Computed values

We ran r2SCAN on Hf$_{2}$Pd$_{9}$Ga (space group No. 123) and found that its intensity reflection coefficient at 450 nm is 62 %, its intensity reflection coefficient at 550 nm is 61 %, its intensity reflection coefficient at 633 nm is 59 % and its intensity reflection coefficient at 650 nm is 59 %.

We ran the study of a defect (r2SCAN, against HSE06's band edges) on O$_{i}$ in B4 zinc monoxide and found that its defect formation energy at mid-gap under the most favorable growth conditions is 3.05 eV.

When RbNaInCl$_{3}$ (space group No. 11) is calculated with r2SCAN+rVV10, the nearest-neighbour bond length d(Na–Cl) is 2.66 Å, the nearest-neighbour bond length d(In–Cl) is 2.71 Å and the nearest-neighbour bond length d(Rb–Cl) is 3.26 Å.

When C$_{i}$ in melt-quenched amorphous lanthanum-aluminum-oxygen (20 at.% La, 20 at.% Al and 60 at.% O) is calculated with HSE06 (remark: this method missed its lab check; a learned potential made the glass; only 3 of 6 sites gave a value; often inside a band), the σ[ε$_{vert}$(+2→+3) − E$_{VBM}$] over sites is 0.10 eV.

We ran PBEsol on ZrTiSi (space group No. 139) ((001) in-plane biaxial strain of -1.2%) and found that its mean density of states in a window of roughly ±0.2 eV centred on E$_{F}$ is 0.818 states/eV per atom, its strain energy is 4.563 meV atom⁻¹ and its mean in-plane normal stress in the tension-positive convention is -3.687 GPa.

We ran r2SCAN on Y$_{2}$ScRu$_{3}$ (space group No. 65) and found that its real dielectric function ε$_{1}$(633 nm) is 1.7 and its ε$_{2}$ at 633 nm is 11.

We ran HSE06 with spin–orbit coupling on p-type transport in ytterbium diiodide (space group No. 164) (remark: The holes are so heavy that they may hop rather than move in bands, which the calculation assumes) and found that its thermopower S with 1e+18 carriers/cm³ at 300 K is 874 uV/K, its thermopower S with 1e+19 carriers/cm³ at 300 K is 676 uV/K, its thermopower S with 1e+20 carriers/cm³ at 300 K is 477 uV/K and its thermopower S with 1e+21 carriers/cm³ at 300 K is 282 uV/K.

We ran r2SCAN shifted to the HSE06 gap on TlInF6 (space group P-31c) and found that its static refractive index n(0) is 1.56, its ion-clamped dielectric constant is 2.43, its refractive index at a wavelength of 589 nm is 1.58, its zero-frequency electronic birefringence Δn(0) is 0.014, its optical anisotropy Δn (589 nm) is 0.015 and its Abbe number is 43.

When the (110) surface plane of podlesnoite (BaCa$_{2}$(CO$_{3}$)$_{2}$F$_{2}$) (outermost layer O, subsurface C) is calculated with r2SCAN, the occupied surface-state level above the bulk VBM is 0.10 eV and the isotropic surface stress f (tensile positive) is 0.4 N/m.

When BaDyFe$_{4}$O$_{7}$ (space group No. 1) (absolute temperature 300 K) is calculated with r2SCAN+U, the lattice thermal conductivity (k$_{L}$) is 1.2 W m⁻¹ K⁻¹, the lattice thermal conductivity without isotope scattering is 1.2 W m⁻¹ K⁻¹, the lattice thermal conductivity including grain-boundary scattering (100 nm grains) is 1.1 W m⁻¹ K⁻¹, the lattice thermal diffusivity (D$_{lat}$) is 0.50 mm²/s, the volumetric heat capacity at constant volume is 2.47 MJ/(m³ K) and the heat-capacity-weighted anharmonic linewidth-to-frequency ratio in percent is 5.9.

We ran r2SCAN+rVV10 on MgHF$_{3}$ (space group No. 11) and found that its nearest-neighbour bond length d(H–F) is 1.01 Å and its nearest-neighbour bond length d(Mg–F) is 1.99 Å.

We ran PBEsol on CdHgZn$_{2}$S$_{4}$ (space group No. 160) (-1.5% axial strain in the [11$\bar{2}$0] direction) and found that its lowest optical phonon frequency at Γ (imaginary shown as negative) is 26.24 1/cm.